Within r²SCAN+U, TiW3(PO4)6 (P1) is found to have an elastic constant (C24) of 12.4 GPa, an elastic constant (C25) of -7.7 GPa, an elastic constant (C26) of 4.8 GPa, an elastic constant (C34) of -2.9 GPa, an elastic constant (C35) of -9.7 GPa and an elastic constant (C36) of 4.3 GPa. IrAsS (Pca21) (at 300 K) was studied in r2SCAN meta-GGA, where its frequency below which heat is carried (50%) equals 81 cm-1 and its frequency below which heat is carried (90%) equals 126 cm-1. Electron self-trapping in CaCu2O4 (I41/a) was studied in r2SCAN meta-GGA (remark: no self-trapped carrier was found), where its trapping energy equals 0.00 eV. corundum-type Mg4Ta2O9 was studied in r2SCAN meta-GGA, where its strongest infrared line equals 626 cm-1, its strongest infrared line's intensity equals 2099 km/mol, its total infrared intensity equals 12268 km/mol and its highest polar longitudinal frequency equals 809 cm-1.